{"formula": "tetragonal ScMn2Ge2", "sg": "I4/mmm", "xc": "r²SCAN", "conventional cell volume (Z = 2) [Å³]": 166.0}
{"formula": "monoclinic Ag4TeS7", "sg": "Pm", "xc": "r²SCAN", "conventional cell volume [Å³]": 255.8, "number of formula units Z": 1}
{"formula": "monoclinic Fe3Pd4", "sg": "C2/m", "xc": "GGA-PBEsol", "conventional cell volume (14 atoms) [Å³]": 188.2, "volume per atom [Å³]": 13.45}
{"formula": "trigonal CdZnS2", "sg": "P3m1", "xc": "PET-OMat-S (machine-learned potential)", "conventional cell volume (16 atoms) [Å³]": 369.6}
{"formula": "orthorhombic Sc2SbSe", "sg": "Pnma", "xc": "SevenNet-0 (machine-learned potential)", "conventional cell volume [Å³]": 384.2, "number of atoms in the cell": 16}
{"formula": "NbMoS3Se", "sg": "Pm", "xc": "r2SCAN+D3(BJ)", "conventional cell volume [Å³]": 114.5, "number of atoms in the cell": 6}
{"formula": "rock salt mercuric selenide", "sg": "Fm-3m", "xc": "GGA-PBEsol", "conventional cell volume [Å³]": 182.3, "number of atoms in the cell": 8}
{"formula": "VTaO4", "sg": "I41md", "xc": "MACE-MPA-0 (machine-learned potential)", "conventional cell volume [Å³]": 277.5, "number of atoms in the cell": 24}
{"formula": "tetragonal NaBiSO", "sg": "I41md", "xc": "GGA-PBE", "conventional cell volume (Z = 4) [Å³]": 315.6}
{"formula": "rhombohedral LiVTc2O6", "sg": "R3", "xc": "r²SCAN", "conventional cell volume (hexagonal axes, Z = 3) [Å³]": 308.1}
{"formula": "orthorhombic K2TaNbO6", "sg": "Amm2", "xc": "GGA-PBEsol", "conventional cell volume (20 atoms) [Å³]": 253.5}
{"formula": "trigonal TiVCSi", "sg": "P-3m1", "xc": "r2SCAN+rVV10", "conventional cell volume (Z = 2) [Å³]": 95.50, "volume per atom [Å³]": 11.94}
{"formula": "rhombohedral tin hexaselenohypodiphosphate", "sg": "R-3", "xc": "r2SCAN+rVV10", "conventional cell volume (hexagonal axes) [Å³]": 820.2, "number of formula units Z": 3, "volume per atom [Å³]": 27.34}
{"formula": "orthorhombic CaY5Al3", "sg": "Pnma", "xc": "r²SCAN", "conventional cell volume (Z = 4) [Å³]": 969.5}
{"formula": "tetragonal MnFeHfN3", "sg": "I4/mmm", "xc": "r²SCAN", "conventional cell volume (Z = 4) [Å³]": 263.8}
{"formula": "orthorhombic Pd5AuSn2", "sg": "Amm2", "xc": "GGA-PBEsol", "conventional cell volume (16 atoms) [Å³]": 257.1}
{"formula": "HoMnO3", "sg": "P63cm", "xc": "LAK", "conventional cell volume (30 atoms) [Å³]": 376.8}
{"formula": "Ba2SrTi3O9", "sg": "P4mm", "xc": "GGA-PBE", "conventional cell volume [Å³]": 196.6, "number of atoms in the cell": 15}
{"formula": "V6WSi", "sg": "Pm-3", "xc": "HSE", "conventional cell volume [Å³]": 106.5, "number of formula units Z": 1}
{"formula": "rhombohedral RaNiI6", "sg": "R-3m", "xc": "r2SCAN+rVV10", "conventional cell volume (hexagonal axes) [Å³]": 877.7, "number of atoms in the cell": 24}
{"formula": "trigonal SrHfTeO6", "sg": "P312", "xc": "GGA-PBEsol", "conventional cell volume [Å³]": 132.0, "number of atoms in the cell": 9}
{"formula": "orthorhombic WMo2", "sg": "Fmmm", "xc": "PET-MAD-S 1.6 (machine-learned potential)", "conventional cell volume (12 atoms) [Å³]": 190.5, "volume per atom [Å³]": 15.87}
{"formula": "tetragonal Cs3KS2", "sg": "P-4m2", "xc": "GGA-PBEsol", "conventional cell volume [Å³]": 244.9, "number of formula units Z": 1, "volume per atom [Å³]": 40.82}
{"formula": "tetragonal LaNiAl3", "sg": "I-4m2", "xc": "GGA-PBEsol", "conventional cell volume (Z = 2) [Å³]": 190.3, "volume per atom [Å³]": 19.03}